Q: What does r2SCAN meta-GGA give for Ni2Pt (C2/m)?
A: The per-atom electron population of the occupied Ni(3d) states is 8.8, the occupied Ni 3d band centre relative to EF is -2.19 eV, the per-atom electron population of the occupied Pt(5d) states is 9.0 and the occupied Pt 5d band centre relative to EF is -3.87 eV.

Q: What does r2SCAN+rVV10 give for Rb4PdAs2S8 (P-1)?
A: The per-atom electron population of the occupied Rb(4p) states is 6.0, the mean energy of the filled rubidium 4p states measured from the valence band edge is -10.11 eV, the per-atom electron population of the occupied Pd(4d) states is 8.9, the mean energy of the filled palladium 4d states measured from the valence band edge is -2.11 eV, the per-atom electron population of the occupied As(4s) states is 1.4 and the mean energy of the filled arsenic 4s states measured from the valence band edge is -12.76 eV.

Task: estimate the r2SCAN+U result for NiSn(PO4)2 (P21/m).
Answer: per-atom electron population of the occupied Ni(3d) states 8.2, mean energy of the filled nickel 3d states measured from the valence band edge -2.23 eV, per-atom electron population of the occupied Sn(5s) states 0.6, mean energy of the filled tin 5s states measured from the valence band edge -8.13 eV, per-atom electron population of the occupied Sn(5p) states 0.9 and mean energy of the filled tin 5p states measured from the valence band edge -5.58 eV

Task: estimate the r2SCAN+rVV10 result for K2NaYI6 (R3).
Answer: per-atom electron population of the occupied K(3p) states 6.0, mean energy of the filled potassium 3p states measured from the valence band edge -12.61 eV, per-atom electron population of the occupied Y(4d) states 1.8, per-atom electron population of the occupied I(5p) states 5.5 and mean energy of the filled iodine 5p states measured from the valence band edge -1.04 eV

Task: estimate the r2SCAN meta-GGA result for La2MnInS5 (Cmc21).
Answer: per-atom electron population of the occupied La(5d) states 1.7, per-atom electron population of the occupied La(4f) states 0.2, occupied La 4f band centre relative to EF -3.16 eV, per-atom electron population of the occupied Mn(3d) states 5.3, occupied Mn 3d band centre relative to EF -3.84 eV and per-atom electron population of the occupied In(5s) states 1.3

Task: estimate the r2SCAN meta-GGA result for Zr2TaPt (P4/mmm).
Answer: per-atom electron population of the occupied Zr(4d) states 3.1, occupied Zr 4d band centre relative to EF -2.12 eV, per-atom electron population of the occupied Ta(5d) states 4.0, occupied Ta 5d band centre relative to EF -1.44 eV, per-atom electron population of the occupied Pt(5d) states 8.9 and occupied Pt 5d band centre relative to EF -4.02 eV

Q: What does r2SCAN meta-GGA give for In2Sn (R-3m)?
A: The per-atom electron population of the occupied In(5s) states is 1.3, the occupied In 5s band centre relative to EF is -4.81 eV, the per-atom electron population of the occupied In(5p) states is 1.7, the occupied In 5p band centre relative to EF is -3.49 eV, the per-atom electron population of the occupied Sn(5s) states is 1.4 and the occupied Sn 5s band centre relative to EF is -6.75 eV.

Q: What does r2SCAN meta-GGA give for Ta6Nb5Rh (Immm)?
A: The per-atom electron population of the occupied Ta(5d) states is 3.9, the occupied Ta 5d band centre relative to EF is -1.86 eV, the per-atom electron population of the occupied Nb(4d) states is 4.4, the occupied Nb 4d band centre relative to EF is -1.78 eV, the per-atom electron population of the occupied Rh(4d) states is 8.1 and the occupied Rh 4d band centre relative to EF is -3.24 eV.

Task: estimate the r2SCAN meta-GGA result for La2Ta2O5Se2 (I4/mmm).
Answer: per-atom electron population of the occupied O(2p) states 4.8, occupied O 2p band centre relative to EF -6.47 eV, per-atom electron population of the occupied Se(4p) states 4.6 and occupied Se 4p band centre relative to EF -4.20 eV

Task: estimate the r2SCAN+rVV10 result for Na2LaAcSe4 (P2/m).
Answer: per-atom electron population of the occupied Se(4p) states 4.8 and mean energy of the filled selenium 4p states measured from the valence band edge -1.16 eV

Q: What does r2SCAN+rVV10 give for C18H22CuN4O6 (P-1)?
A: The per-atom electron population of the occupied N(2p) states is 3.7, the mean energy of the filled nitrogen 2p states measured from the valence band edge is -5.85 eV, the per-atom electron population of the occupied H(1s) states is 0.6, the mean energy of the filled hydrogen 1s states measured from the valence band edge is -5.95 eV, the per-atom electron population of the occupied Cu(3d) states is 9.3 and the mean energy of the filled copper 3d states measured from the valence band edge is -2.27 eV.

Q: What does r2SCAN meta-GGA give for NdYCu2O4 (P-3m1)?
A: The per-atom electron population of the occupied Nd(5d) states is 1.3, the mean energy of the filled neodymium 5d states measured from the valence band edge is -3.55 eV, the per-atom electron population of the occupied Y(4d) states is 1.2, the mean energy of the filled yttrium 4d states measured from the valence band edge is -3.54 eV, the per-atom electron population of the occupied Cu(3d) states is 9.6 and the mean energy of the filled copper 3d states measured from the valence band edge is -0.97 eV.